SrMg₂CoGa in #123 | r²SCAN | volume-normalised absorption cross-section of a small spherical particle in water over 400–700 nm 15 μm²/μm³ | volume-normalised absorption cross-section of a small spherical particle in water over 700–1350 nm 4.7 μm²/μm³
CaSc₄Zn₅ in #123 | r²SCAN | volume-normalised absorption cross-section of a small spherical particle in water over 400–700 nm 19 μm²/μm³ | volume-normalised absorption cross-section of a small spherical particle in water over 700–1350 nm 8.1 μm²/μm³
Mg₂SbN in #194 | r²SCAN | volume-normalised absorption cross-section of a small spherical particle in water over 400–700 nm 22 μm²/μm³ | volume-normalised absorption cross-section of a small spherical particle in water over 700–1350 nm 4.0 μm²/μm³
IrZn2 in Cmcm | r²SCAN | volume-normalised absorption cross-section of a small spherical particle in water over 400–700 nm 15 μm²/μm³ | volume-normalised absorption cross-section of a small spherical particle in water over 700–1350 nm 4.7 μm²/μm³